Crystal; Symmetry; Method; Result
trigonal WFeP₈; P3̄1c; r2SCAN; "energy above the hull (EAH) 66 meV atom⁻¹; cohesion energy 4.23 eV atom⁻¹; density of states at the Fermi energy 0.16 per eV per atom; Sommerfeld parameter γ from the bare DOS at EF 3.8 mJ/(mol K²); ρ_calc 5.63 g cm⁻³; ΔHf (incl. SOC) -0.256 eV atom⁻¹"
rhombohedral BeB₂O₄; R3̄; first-order quasi-harmonic phonons in HSE06 (with r2SCAN's k-mesh correction); "coefficient of linear thermal expansion αL at room temperature, averaged over directions (HSE06 hybrid functional) 2.6 ×10⁻⁶ K⁻¹; mean αL (HSE06, 300–1000 K) 5.2 ×10⁻⁶ K⁻¹; HSE06 Grüneisen parameter γ at room temperature 0.78; HSE06-calculated thermal pressure slope αV·KT at room temperature 2.05 MPa/K; Reuss bound on the bulk modulus at room temperature calculated with the HSE06 hybrid functional 260.0 GPa; constant-pressure heat capacity Cp at room temperature (HSE06) 79.1 J/(mol K)"
MoPd8; I4/mmm; r2SCAN; "energy above the hull (EAH) 0.0 meV atom⁻¹; cohesion energy 4.36 eV atom⁻¹; density of states at the Fermi energy 0.80 per eV per atom; Sommerfeld parameter γ from the bare DOS at EF 16.92 mJ/(mol K²); ρ_calc 11.76 g cm⁻³"
BaTe3; Cmcm; r2SCAN; "softest optical mode frequency at q = 0 (negative if unstable) 30.27 cm-1; average linear thermal expansion coefficient at room temperature 25.35 ×10⁻⁶ K⁻¹; mean Gruneisen parameter ⟨γ⟩ (300 K) 1.230; Cp at room temperature 100.84 J/(mol K); absolute entropy at 298.15 K 214.40 J/(mol K)"
tetragonal Y₂Ni₄PdAs₃; P4̄m2; r2SCAN; "energy above the hull (EAH) 60 meV atom⁻¹; cohesion energy 4.75 eV atom⁻¹; density of states at the Fermi energy 0.54 per eV per atom; Sommerfeld parameter γ from the bare DOS at EF 12.6 mJ/(mol K²); ρ_calc 7.82 g cm⁻³"
orthorhombic Cu₂CdSnTe₂S₂; Fmm2; r2SCAN+rVV10; "constant-volume heat capacity (Cv, 50 K) 79.2 J/(mol K); constant-volume heat capacity (Cv, 100 K) 137.6 J/(mol K); constant-volume heat capacity (Cv, 200 K) 178.4 J/(mol K); constant-volume heat capacity (Cv, 298 K) 189.6 J/(mol K); constant-volume heat capacity (Cv, 600 K) 196.8 J/(mol K); constant-volume heat capacity (Cv, 1000 K) 198.4 J/(mol K)"
KBeP3O9; P212121; r2SCAN; "S_vib at 50 K 21 J/(mol K); S_vib at 100 K 66 J/(mol K); S_vib at 200 K 153 J/(mol K); S_vib at 298 K 227 J/(mol K); S_vib at 600 K 406 J/(mol K); S_vib at 1000 K 564 J/(mol K)"
monoclinic Fe₂Ni₃Ir₂; C2/m; r2SCAN; "energy above the hull (EAH) 81 meV atom⁻¹; cohesion energy 5.42 eV atom⁻¹; density of states at the Fermi energy 0.87 per eV per atom; Sommerfeld parameter γ from the bare DOS at EF 14.28 mJ/(mol K²); ρ_calc 13.09 g cm⁻³; ΔHf (incl. SOC) -0.059 eV atom⁻¹"
Na2Cd(SO4)2·2H2O; P21/c; r2SCAN; "constant-volume heat capacity (Cv, 50 K) 70 J/(mol K); constant-volume heat capacity (Cv, 100 K) 144 J/(mol K); constant-volume heat capacity (Cv, 200 K) 228 J/(mol K); constant-volume heat capacity (Cv, 298 K) 285 J/(mol K); constant-volume heat capacity (Cv, 600 K) 374 J/(mol K); constant-volume heat capacity (Cv, 1000 K) 418 J/(mol K)"
monoclinic BaSr₂In₂Sb₄; C2/m; r2SCAN+rVV10; "energy above the hull (EAH) 61 meV atom⁻¹; cohesion energy 3.37 eV atom⁻¹; density of states at the Fermi energy 0.08 per eV per atom; Sommerfeld parameter γ from the bare DOS at EF 1.80 mJ/(mol K²); ρ_calc 5.55 g cm⁻³; ΔHf (incl. SOC) -0.857 eV atom⁻¹"
cubic NbMnIrGa; F4̄3m; r2SCAN; "energy above the hull (EAH) 121 meV atom⁻¹; cohesion energy 5.29 eV atom⁻¹; density of states at the Fermi energy 0.53 per eV per atom; Sommerfeld parameter γ from the bare DOS at EF 4.96 mJ/(mol K²); ρ_calc 11.35 g cm⁻³; ΔHf (incl. SOC) -0.387 eV atom⁻¹"
hexagonal Ca₃Mg₂Pd₃; P6₃/mcm; r2SCAN; "energy above the hull (EAH) 54 meV atom⁻¹; cohesion energy 3.33 eV atom⁻¹; density of states at the Fermi energy 0.40 per eV per atom; Sommerfeld parameter γ from the bare DOS at EF 7.60 mJ/(mol K²); ρ_calc 4.53 g cm⁻³"
tetragonal La₂Mn₃CuGe₄; P4̄m2; r2SCAN; "energy above the hull (EAH) 15 meV atom⁻¹; cohesion energy 4.32 eV atom⁻¹; density of states at the Fermi energy 0.53 per eV per atom; Sommerfeld parameter γ from the bare DOS at EF 12.6 mJ/(mol K²); ρ_calc 6.84 g cm⁻³"
orthorhombic DyAsO; Imm2; r2SCAN; "energy above the hull (EAH) 0.0 meV atom⁻¹; density of states at the Fermi energy 0.13 per eV per atom; Sommerfeld parameter γ from the bare DOS at EF 0.90 mJ/(mol K²); ρ_calc 7.65 g cm⁻³"
tetragonal Y₅Sc₄Pt₄; I4/m; r2SCAN; "energy above the hull (EAH) 53 meV atom⁻¹; cohesion energy 5.49 eV atom⁻¹; density of states at the Fermi energy 1.00 per eV per atom; Sommerfeld parameter γ from the bare DOS at EF 30.7 mJ/(mol K²); ρ_calc 7.71 g cm⁻³; ΔHf (incl. SOC) -0.922 eV atom⁻¹"
rhombohedral Hf₂Mn₃Ru; R3̄m; PBEsol+DMFT; Sommerfeld constant 46.680 mJ/(mol K²)